Simulation summary

We ran MACE-MPA-0 (machine-learned potential) on Lu (space group P63/mmc) (+1% biaxial strain in the (0001) plane) and found that its E_strain is 1.537 meV per atom and its average in-plane stress (tensile positive) is 0.822 GPa.

We ran r2SCAN meta-GGA on AlPN2 (space group P-1) and found that its formation enthalpy is -0.81 eV per atom.

When LaYMn6Si5 (space group I4mm) is calculated with r2SCAN meta-GGA, the max. atomic moment is 3.63 μB, the volume magnetization μ0M is 0.00 T, the Fermi-level spin polarization magnitude is 0.0 % and the E(lowest non-FM order) − E(FM) is -116 meV per magnetic atom.

When Ti–vacancy complex in ZrO2 with the vacancy on an adjacent fourfold site at Δμ(O) = −4 eV is calculated with VASP (HSE06 single points, Freysoldt), the first-electron lattice relaxation energy E_rel is 1.08 eV and the optical trap depth of the first electron is 2.92 eV.

When cubic PbNaCsF6 (space group F-43m) is calculated with r2SCAN, of the electrons alone, at long wavelengths, the refr. index is 1.443 and the n_max − n_min is 0.000.

We ran HSEsol on monoclinic Zr3Te2S2Cl4 (space group P2) and found that its formation enthalpy is -1.64 eV per atom.

We ran SevenNet-0 (machine-learned potential) on rhombohedral Hf2CP (space group R3m) (remark: without LO-TO splitting) and found that its top zone-centre optical mode is 534 cm-1.

We ran B3LYP on trigonal Zn2BeS3 (space group P3m1) and found that its computed bandgap is 4.51 eV.

We ran phonons alone in PBEsol, at 300 K on tetragonal Pd2YSi2 (space group I4/mmm) and found that its 300 K mean free path of conduction electrons is 8.1 nm.

We ran HSE06, with the vacuum from r2SCAN+rVV10 on the (01-12) surface of ScInF6 (space group R-3) (against: GaAs) and found that its surface ionization energy I from DFT-HSE06 is 12.31 eV and its E_vac − EC (HSE06) is 3.97 eV.

We ran r2SCAN+D3, from the optical spectrum on tetragonal RhBaN (space group P4/mmm) (wavelength: 633, thickness: 10) and found that its free-carrier plasma energy is 5.11 eV.

We ran r2SCAN+U on cubic MoKO3 (space group Pm-3m) and found that its calculated density is 5.01 g/cm³, its E_compound − E_competing phases is 62 meV per atom and its Fermi-level density of states is 0.20 per eV per atom.